Simulation summary

When luzonite Cu₃AsS₄ is calculated with HSE06 + spin-orbit coupling, the undoped conductivity over relaxation time (a, 600 K) is 0.0082 ×10¹⁸ per Ω m s, the undoped conductivity over relaxation time (a, 900 K) is 0.16 ×10¹⁸ per Ω m s, the undoped conductivity over relaxation time (c, 600 K) is 0.0065 ×10¹⁸ per Ω m s and the undoped conductivity over relaxation time (c, 900 K) is 0.12 ×10¹⁸ per Ω m s.
We ran r²SCAN+rVV10 on P63/mmc Cd(0001) on P63mc AlN(0001)A, fit 3 (remark: this method failed a lab check: work of separation) and found that its work of separation is 1.63 J/m².
We ran r²SCAN on Y₂PdZn₄Ga₃ intermetallic in P4̄m2, No. 115 and found that its plasma frequency is 5.03 eV, its rms Fermi velocity is 6.53 ×10⁵ m/s, its resistivity times mean free path is 13.6 ×10⁻¹⁶ Ω m², its lowest plasma frequency is 4.77 eV, its highest plasma frequency is 5.15 eV and its resistivity times mean free path along best axis is 12.8 ×10⁻¹⁶ Ω m².
When interstitial H in BaP10 in Cmc21 is calculated with HSE06, the transition level above valence band (+1/-1) is 1.61 eV and the transition level below conduction band (+1/-1) is 0.33 eV.
We ran r²SCAN on CoTi2Se4 in C2/m and found that its states at the Fermi level per eV per atom of its element (Co 3d) is 0.32, its states at the Fermi level per eV per atom of its element (Ti 3d) is 1.15 and its states at the Fermi level per eV per atom of its element (Se 4p) is 0.11.
When GdCoGa₅ intermetallic in P4/mmm, No. 123 is calculated with r²SCAN (remark: metallic, and in good metals electrons carry most of the heat), the bulk over shear modulus is 1.52, the longitudinal sound speed is 4.76 km/s, the transverse sound speed is 2.82 km/s, the mean sound speed is 3.12 km/s, the Debye temperature is 361 K and the minimum lattice thermal conductivity is 0.87 W/(m K).
We ran r²SCAN+rVV10 on amorphous Ge₃₆As₂₉Se₃₅ (at.%) (remark: a learned potential made the glass) and found that its density is 4.768 g/cm³, its Young's modulus is 31.234 GPa, its mean coordination is 3.007, its mean bond length is 2.458 Å and its formation energy is -0.049 eV/atom.
When the (201) face of Sc₂MgCo₂ intermetallic in P4/mbm, No. 127 is calculated with RPBE, the adsorption energy of N by RPBE is -1.45 eV.
When the vanadium ruthenium antimonide V₅Ru₆Sb in C2/m, No. 12 is calculated with r²SCAN, the formation energy is -0.3 eV per atom.
When La₂Ag₃Al intermetallic in Fmmm, No. 69 is calculated with PET-OMat-S (machine-learned potential), the volume is 24 Å³ per atom.
We ran r²SCAN on HfTi2Cr2N5 in R3m (+2.4% biaxial strain in the (0001) plane) and found that its volume is 10 Å³ per atom.
When F-43m ZnSe(110) on Cmce BaB2Se6(001) is calculated with r²SCAN+rVV10 with HSE06 band edges, the valence offset (film less substrate) is -0.13 eV and the conduction offset (film less substrate) is -0.38 eV.
When elpasolite Cs₂LiCeCl₆ is calculated with r²SCAN+U, the volume is 31 Å³ per atom.
We ran PET-MAD-S 1.6+D3(BJ) (machine-learned potential) on Sr₄TeSe₃ in I4/mmm, No. 139 and found that its transverse speed of sound in a polycrystal is 2.481 km/s and its elastic Debye temperature is 258.0 K.
We ran r²SCAN on the hafnium tantalum carbide HfTa₃C₄ in Pm3̄m, No. 221 and found that its mean Bader basin volume (Hf) is 10.3 Å³, its mean Bader basin volume (Ta) is 10.9 Å³ and its mean Bader basin volume (C) is 12.0 Å³.
When the palladium rhodium antimonide Pd₂RhSb in P4/mmm, No. 123 is calculated with r²SCAN, the interband ε2 (3 eV) is 16 and the interband ε2 (5 eV) is 7.9.
When hexagonal TaSi₂(101̄1)/tetragonal CdZnTe₂(100) [zincblende (110)] is calculated with r²SCAN+rVV10, the shortest distance across is 2.53 Å and the interface dipole is 0.37 eV.
We ran r²SCAN on BaRuGa₃ intermetallic in Cm, No. 8 and found that its mean Bader charge (Ba) is 1.16 e, its mean Bader charge (Ru) is -0.89 e and its mean Bader charge (Ga) is -0.09 e.
We ran r²SCAN on NaBa3BiO6 in R-3c (at 300 K) and found that its frequency below which heat is carried in 100 nm grains (50%) is 55 cm-1 and its frequency below which heat is carried in 100 nm grains (90%) is 143 cm-1.
When AgS2IO8 in C2/m is calculated with r²SCAN+rVV10, the volume is 14 Å³ per atom.
We ran r²SCAN with HSE06 band edges on selenium on the zinc site in Zn₂SeS in P4̄m2, No. 115 and found that its transition level above valence band (-1/-2) is 2.02 eV and its transition level below conduction band (-1/-2) is 0.73 eV.
We ran r²SCAN, with independent particles on CdO in Pm-3m and found that its film's extinction coefficient k at 365 nm is 0.80 and its film's refractive index n at 365 nm is 2.43.
We ran r²SCAN+rVV10 shifted to the HSE06 gap on C6H6CdINO3 in P-1 and found that its refractive index at 589 nm (nearly perpendicular to the bc plane) is 1.67, its refractive index at 589 nm (at 52° from b) is 1.88 and its refractive index at 589 nm (at 38° from c) is 1.92.
When Ca3Pd4Bi2 in C2/m is calculated with r²SCAN, the mean Bader basin volume (Ca) is 14.8 Å³, the mean Bader basin volume (Pd) is 25.6 Å³ and the mean Bader basin volume (Bi) is 32.9 Å³.